Calculations on pyrite-type SiO2 (space group Pa-3) with SCAN yield a unit-cell volume (Z = 4) of 87.48 Å³.